Crystal; Symmetry; Theory; Result
Be2SnF6; C2; r2SCAN+rVV10; "unit cell volume 232.0 Å³; number of atoms in the cell 18"
Sc2PbSnO6; R3; optB88-vdW; unit cell volume (hexagonal axes, Z = 3) 397.3 Å³
YV2Ga2; I4/mmm; AM05; "unit cell volume 170.1 Å³; number of formula units Z 2"
M'-type lutetium tantalate; -; r²SCAN; unit cell volume (Z = 2) 143.4 Å³
SrPb2I6; C2/m; r2SCAN+rVV10; "unit cell volume (Z = 2) 780.7 Å³; volume per atom 43.37 Å³"
GeBiSbTe4; I-4m2; PW91; unit cell volume (Z = 2) 481.5 Å³
NbVN2; Pmm2; r²SCAN; "unit cell volume 38.98 Å³; number of formula units Z 1"
Rb2SBr4; I4/mmm; PET-OMat-S (machine-learned potential); unit cell volume (Z = 2) 562.5 Å³
ZrCuGa; P-6m2; HSE06; "unit cell volume 99.92 Å³; number of formula units Z 2"
La3YSb4; Cmmm; r2SCAN+rVV10; "unit cell volume (16 atoms) 536.0 Å³; volume per atom 33.50 Å³"
HfZr2Ge; P42/n; r²SCAN; unit cell volume (Z = 8) 665.6 Å³
LiBi2RuO6; P21/c; r²SCAN; "unit cell volume 244.0 Å³; number of atoms in the cell 20; volume per atom 12.20 Å³"